{"compound": "Ti₆Cu₈O₃", "space_group": "P3̄, No. 147", "method": "r2SCAN meta-GGA", "mass density [g cm⁻³]": 6.92, "cohesion energy [eV per atom]": 4.90, "total DOS at the Fermi energy [per eV per atom]": 0.695}
{"compound": "Hf8Pd", "space_group": "I4/mmm", "method": "r2SCAN meta-GGA", "mass density [g cm⁻³]": 13.30, "mean nearest-neighbor separation [angstrom]": 3.093, "length of lattice vector a [angstrom]": 9.318, "unit cell dimension c [angstrom]": 4.413, "Hf-site bond distance averaged over the first neighbor shell [angstrom]": 3.223}
{"compound": "ordered Pb₂NBr₀.₅I₀.₅", "space_group": "R3̄m, No. 166", "method": "r2SCAN meta-GGA", "mass density [g cm⁻³]": 8.857, "mean nearest-neighbor separation [angstrom]": 2.793, "length of lattice vector a [angstrom]": 3.859, "unit cell dimension c [angstrom]": 46.38, "mean bond length between the Pb site and its 3 nearest neighbours [angstrom]": 2.604}
{"compound": "SrSbTe2F", "space_group": "P4/nmm", "method": "r2SCAN+rVV10", "mass density [g cm⁻³]": 5.69}